Q: What does r²SCAN give for Ca2AuBi [Fm-3m]?
A: The r2SCAN band gap without spin-orbit coupling is 0.23 eV.

Task: estimate the r2SCAN+rVV10 result for C3H8INO2 [P21/c].
Answer: occupation n_2p per N atom 3.9, occupied N 2p band center relative to the valence band maximum -8.08 eV, occupation n_5p per I atom 5.7 and occupied I 5p band center relative to the valence band maximum -0.46 eV

Q: What does r²SCAN give for gamma-TiH [P42/mmc]?
A: The wavelength of the reflectance dip is 560 nm and the reflectivity at the dip is 46 %.

Task: estimate the SevenNet-l3i5 (machine-learned potential) result for La3Zn2Si [P4/mmm].
Answer: enthalpy of formation -0.4 eV per atom

Q: What does r2SCAN+rVV10 give for Ba3CaTe4 [Cmmm]?
A: The B/G ratio is 1.73, the longitudinal sound velocity is 3.50 km/s, the vt is 2.00 km/s, the average sound velocity is 2.23 km/s, the Debye temperature is 193 K and the lower limit of lattice thermal conductivity is 0.35 W/mK.

Q: What does the study of adsorption in HSE06 (starting from r2SCAN's structures) give for the (101) surface of rutile PdF2 [P42/mnm] (slab: large)?
A: The CO adsorption energy (HSE06) is -0.80 eV.

Task: estimate the r2SCAN+rVV10 result for Tl3InNp2S6 [C2/m].
Answer: Tl 6s partial density of states at the Fermi level per eV per Tl atom 0.00, Tl 6p partial density of states at the Fermi level per eV per Tl atom 0.003, In 5s partial density of states at the Fermi level per eV per In atom 0.011, In 5p partial density of states at the Fermi level per eV per In atom 0.00, Np 6d partial density of states at the Fermi level per eV per Np atom 0.011 and Np 5f partial density of states at the Fermi level per eV per Np atom 0.10

Q: What does GGA-PBEsol give for Li2H4O2BrI [Pmm2] (+1% uniaxial deformation along [001]) (remark: doubtful: two programs disagree under PBEsol)?
A: The static dielectric constant κ is 11.

Q: What does r2SCAN+rVV10 give for C2/m Ni3Sn4(20-1) on C2/c LuNbO4(010)?
A: The minimum atom–atom distance between film and substrate is 1.98 Å and the potential step due to the interface dipole is 0.44 eV.

Q: What does r²SCAN give for TiPtHg [P4/nmm] (sheared by +1.2% between the [100] and [001] axes)?
A: The N(E) within ~0.2 eV of EF is 0.792 states/eV per atom, the E_strain is 0.253 meV atom⁻¹ and the shear stress is 0.395 GPa.

Task: estimate the r2SCAN+rVV10 result for MgZn4S5 [R3m].
Answer: electron effective mass 0.20 m0

Task: estimate the r²SCAN result for Be2SnGeAs4 [I-4].
Answer: F_vib(50 K) 46 meV atom⁻¹, F_vib(100 K) 43 meV atom⁻¹, F_vib(200 K) 28 meV atom⁻¹, F_vib(600 K) -109 meV atom⁻¹ and F_vib(1000 K) -317 meV atom⁻¹

Task: estimate the r²SCAN result for Sc5Ga [Cmmm].
Answer: plasma energy 1.41 eV, rms band velocity at the Fermi level 1.83 ×10⁵ m/s, electrical resistivity times electron MFP 49.8 ×10⁻¹⁶ Ω m², smallest principal plasma frequency 1.20 eV, largest principal plasma frequency 1.52 eV and electrical resistivity times electron mean free path (ρ·λ) for transport along the best axis 43.4 ×10⁻¹⁶ Ω m²

Task: estimate the r²SCAN result for TiNi2Zn [Fm-3m].
Answer: wavelength of the reflectance dip 460 nm and reflectivity at the dip 47 %

Task: estimate the HSE result for a complex of oxygen-site sulfur and the fluorine interstitial in monoclinic HfO2 [P21/c] (remark: S_O–F_i(+5) can rearrange into a lower defect; the host may rearrange around S_O–F_i(+5); S_O–F_i(+5) may not be converged; S_O–F_i can rearrange into a lower defect; the host may rearrange around S_O(+6); S_O(+6) may not be converged; F_i can rearrange into a lower defect).
Answer: binding energy Eb for (S_O-F_i)^+5 from S_O^+6 + F_i^-1 (positive means attraction) 2.89 eV

Task: estimate the HSE result for Ta12O29(PO4) [C2].
Answer: largest magnitude of the magnetisation integrated over one O-centred atomic sphere 0.44 μB

Task: estimate the r2SCANh result for AgGaSe2 [P-4m2] (remark: doubtful: it includes the strain energy of another functional's geometry).
Answer: ΔE relative to I-42d 33.79 meV atom⁻¹

Q: What does r²SCAN give for La2Ag [I4/mmm]?
A: The volume is 32 Å³/atom.

Q: What does r2SCAN+rVV10 give for Sr3Pt4Sb4 [Immm]?
A: The volume-normalised absorption cross-section of a small spherical particle in water over 400–700 nm is 23 μm²/μm³ and the volume-normalised absorption cross-section of a small spherical particle in water over 700–1350 nm is 6.7 μm²/μm³.

Task: estimate the HSE result for Sr2PtBiN [P4/mmm].
Answer: theoretical SOC-corrected band gap 0.00 eV

Task: estimate the MACE-MPA-0 (machine-learned potential) result for Ba2FeInO6 [Fm-3m] (remark: not the ground state).
Answer: lowest optical-branch frequency at the BZ center (negative for an imaginary mode) 92.87 1/cm

Q: What does r2SCAN with spin–orbit coupling give for electrons in Ba3Bi2O6 [P-1]?
A: The peak τ-scaled power factor σS²/τ at 300 K is 4.8 ×10¹⁰ W/(m K² s), the peak τ-scaled power factor σS²/τ at 600 K is 4.5 ×10¹⁰ W/(m K² s) and the peak τ-scaled power factor σS²/τ at 900 K is 5.1 ×10¹⁰ W/(m K² s).

Q: What does HSE06+D3 give for Hf2SnS4Se2 [P3m1] (at p = 0.5 GPa)?
A: The theoretical E_gap is 1.3 eV.

Q: What does HSE give for Na3MnRh2Se6 [C2/m]?
A: The theoretical E_gap is 0.1 eV.

Q: What does r²SCAN give for Ca2IrO4 (110) [Cmmm] (outermost layer half a plane of Ca, subsurface O)?
A: The outward shift δz of outer Ca atoms with respect to mid-slab is -0.33 Å.

Task: estimate the r²SCAN result for Ag2Zn7 [Cmcm].
Answer: L* 86, CIELAB a* 2, CIE b* -4 and CIELAB chroma 4

Q: What does r²SCAN give for Na4Cr2O8·3H2O [Fdd2]?
A: The energy spacing of the two uppermost valence bands is 0.00 eV.

Task: estimate the r²SCAN result for Cd4SSeTe2 [I-42m].
Answer: directionally averaged hole effective mass (harmonic mean) 0.233 m0

Task: estimate the r²SCAN result for Sc3CoGa3Sn2 [P-62m].
Answer: resistivity × MFP, worst axis 25.5 ×10⁻¹⁶ Ω m²

Q: What does r²SCAN give for LaHfIr [P4/nmm]?
A: The g(EF) is 1.14 per eV per atom.

Task: estimate the r2SCAN+rVV10 result for C13H16O4S [P21].
Answer: E_hull 256 meV atom⁻¹, cohesive energy (E_coh) 4.67 eV per atom and crystal density 1.44 g/cm3

Q: What does r²SCAN give for LuVO4 [Cmcm]?
A: The E_hull is 77 meV atom⁻¹, the cohesive energy (E_coh) is 6.56 eV per atom and the crystal density is 5.61 g/cm3.
Experimentally, LuVO4 (zircon type, I41/amd) has a density of 6.23 g/cm³.